Simulation summary

At the r2SCAN level, PdBe2 [I4/mmm] shows a unit cell volume of 62.04 Å³ and a number of formula units Z of 2.
According to PBE, Ta3W3Al2 [R32] has a unit cell volume (hexagonal axes, Z = 3) of 395.8 Å³ and a volume per atom of 16.49 Å³.
At the r2SCAN+rVV10 level, Mg2Cd2Te3Se [Cm] shows a unit cell volume of 512.8 Å³, a number of atoms in the cell of 16 and a volume per atom of 32.05 Å³.
At the r2SCAN level, NaPbP3O9 [P-1] shows a unit cell volume of 373.2 Å³ and a number of atoms in the cell of 28.